Calculated properties

With r2SCAN+U, we obtain for F6 Ni2 Ra1 in P-31m an in-plane (ab) hole effective mass of 9.4 m0 and a hole effective mass along c of 14 m0.
Calculations on La1 S3 Y1 in P21/m with r2SCAN+rVV10 yield an effective hole mass 15° away from the [10−1] direction of 0.39 m0, a m_h* along b of 1.3 m0 and an effective hole mass 15° away from the [101] direction of 5.2 m0.
Calculations on Na2TiO2S in C2/c with DFT-r2SCAN yield an effective hole mass 2° away from the [101] direction of 0.70 m0, a m_h* along b of 7.4 m0 and an effective hole mass 2° away from the [10−1] direction of 22 m0.
Calculations on Ca2SnSe4 in Cmmm with r2SCAN+rVV10 yield a hole effective mass along c of 0.27 m0, a m_h* along a of 1.2 m0 and a m_h* along b of 1.8 m0.
With DFT-r2SCAN, we obtain for Ge1 N4 Si1 Zn2 in P21 a valence-band hole effective mass at an angle of 26° to the reciprocal axis a* of 1.1 m0, a m_h* along b of 2.3 m0 and a hole band mass in a direction inclined at 26° to [001] of 3.6 m0.
Calculations on Cr3 Ga1 Mg2 S8 in R-3m with DFT-r2SCAN yield an in-plane (ab) hole effective mass of 7.2 m0 and a hole effective mass along c of 8.8 m0.
With r2SCAN+rVV10, we obtain for Br2 C1 Y2 in R-3m an in-plane (ab) hole effective mass of 1.4 m0 and a hole effective mass along c of 26 m0.
With r2SCAN+rVV10, we obtain for C8H16N4S2 in C2/c a m_h* along [10−1] of 1.5 m0, a m_h* along b of 24 m0 and an effective hole mass 17° away from the [101] direction of 42 m0.
With r2SCAN+rVV10, we obtain for C12H9F3N2Si in P-1 an effective hole mass 8° away from the [11−1] direction of 0.73 m0, an effective hole mass 8° away from the [1−10] direction of 4.8 m0 and an effective hole mass 9° away from the [111] direction of 11 m0.
With DFT-r2SCAN, we obtain for B1 Se3 Y1 in P21/c a hole band mass in a direction inclined at 2° to [001] of 0.77 m0, a m_h* along b of 1.0 m0 and a valence-band hole effective mass at an angle of 2° to the reciprocal axis a* of 6.9 m0.
With r2SCAN+rVV10, we obtain for Cm2PoS2 in P-3m1 an in-plane (ab) hole effective mass of 0.90 m0 and a hole effective mass along c of 1.8 m0.
Calculations on C15H10CsNO4 in P21 with r2SCAN+rVV10 yield a m_h* along b of 3.4 m0, a hole effective mass at 7° from the a axis of 5.3 m0 and a hole effective mass at 7 degrees from the direction perpendicular to the ab plane of 24 m0.
Calculations on Br3 Cl2 Os1 in P-1 with r2SCAN+rVV10 yield a m_h* along [10−1] of 0.78 m0, a hole effective mass m_h* at 12° from the b* axis of 7.5 m0 and an effective hole mass 17° away from the [111] direction of 35 m0.
Calculations on Br4 Cl3 Sc3 Se1 in P3m1 with r2SCAN+rVV10 yield an in-plane (ab) hole effective mass of 3.0 m0 and a hole effective mass along c of 1.8 m0.
Calculations on C10H10Cl2N2O in P-1 with r2SCAN+rVV10 yield an effective hole mass 8° away from the [110] direction of 1.6 m0 and a m_h* along [1−10] of 6.9 m0.
With DFT-r2SCAN, we obtain for K4 O12 W3 Zn1 in P-1 a hole effective mass at 8° from the a axis of 18 m0 and a hole effective mass at 8 degrees from the direction perpendicular to the ab plane of 44 m0.
Calculations on Ba2 Ga1 In1 O5 in Imma with DFT-r2SCAN yield a m_h* along a of 0.41 m0 and a hole effective mass along c of 0.62 m0.
Calculations on Ca2AlGeAs in P21/m with DFT-r2SCAN yield a m_h* along b of 0.11 m0, a hole effective mass perpendicular to the ab plane of 0.78 m0 and a m_h* along a of 2.4 m0.
With r2SCAN+rVV10, we obtain for Br1 Nb1 O2 in Pnma a hole effective mass along c of 1.0 m0, a m_h* along a of 3.5 m0 and a m_h* along b of 5.4 m0.
Calculations on NaPb2InCl8 in P2/m with r2SCAN+rVV10 yield an effective hole mass 16° away from the [101] direction of 0.50 m0, an effective hole mass 18° away from the [10−1] direction of 1.8 m0 and a m_h* along b of 3.0 m0.
With r2SCAN+rVV10, we obtain for (H3O)Cl·H2O in P21/c a hole effective mass at 4° from the a axis of 1.2 m0, a hole effective mass at 4 degrees from the direction perpendicular to the ab plane of 13 m0 and a m_h* along b of 30 m0.
Calculations on Na4 P2 Se6 in Cmce with r2SCAN+rVV10 yield a hole effective mass along c of 1.7 m0, a m_h* along a of 2.1 m0 and a m_h* along b of 3.6 m0.
With r2SCAN+rVV10, we obtain for C20H16Cl2N2O4Zn2 in P-1 a m_h* along [110] of 7.0 m0 and an effective hole mass 16° away from the [1−1−1] direction of 45 m0.
With DFT-r2SCAN, we obtain for Cd1 P4 Si2 Zn1 in I-4 an in-plane (ab) hole effective mass of 0.61 m0 and a hole effective mass along c of 0.51 m0.